Simulation summary

formula  symmetry  system  functional  remark  result
monoclinic TlCuPdCl$_6$  C2  -  r²SCAN+rVV10  -  electron DOS effective mass 3.3 m0; effective conduction band density of states (300 K) 1.5e+20 cm^-3; ΔE to next CB (same spin) 0.16 eV; effective hole mass 2.5 m0; m$_h$* (DOS) 2.9 m0; VB effective density of states at 300 K 1.3e+20 cm^-3
(01-12) rhombohedral Ru$_2$Pt$_3$ surface  R-3m  outermost layer Ru, subsurface Pt  r2SCAN  -  workfunction 5.14 eV
TaPd5Al4  P4/mmm  (101) surface, 5.8 Å film  HSE06  -  mean density of states in a window of roughly ±0.2 eV centred on E$_F$ 0.440 states/eV per atom
Cs3MnO4  Imm2  -  r²SCAN+U  -  electron effective mass 9.20 m0
TiIr3 on GaN(10-10)  -  -  r²SCAN with HSE06 band edges  this method failed its lab check  electron barrier height 1.10 eV; hole barrier height 2.05 eV
VRu2Ir  P1  -  r2SCAN  -  nearest-neighbour bond length d(V–Ru) 2.58 Å; nearest-neighbour bond length d(V–Ir) 2.62 Å
NbW2Si6  C222  -  PET-MAD-S 1.6 (machine-learned potential)  without LO-TO splitting  maximum zone-center phonon frequency (no LO-TO splitting) 426 cm-1
V2Mn3CoGa2  R3m  -  r²SCAN + SOC  -  magnetocrystalline anisotropy constant -0.53 MJ/m³; magnetocrystalline anisotropy energy -0.059 meV per magnetic atom; spin magnetization μ₀M 0.84 T
orthorhombic SiS2  Ibam  (010) surface  r2SCAN  -  surface formation energy 0.03 J/m^2
(101) tetragonal Gd$_2$Au$_5$Al$_{10}$Si$_2$ surface  I4/mmm  outermost layer Al, subsurface Au and Si  r2SCAN  -  m$_{loc}$ of the uppermost Gd sites 7.15 μ_B
orthorhombic FrNiInF$_6$  Imma  -  r²SCAN+U  -  Néel temperature 16 K; mean-field critical temperature 53 K; paramagnetic Curie–Weiss temperature -53 K; magnon energy bandwidth 14 meV; speed of the fastest magnons 7.6 km s⁻¹; magnon velocity (minimum) 1.8 km s⁻¹
Ag3GeF9  C2/c  -  r2SCAN  -  ΔE to next VB (same spin) 0.00 eV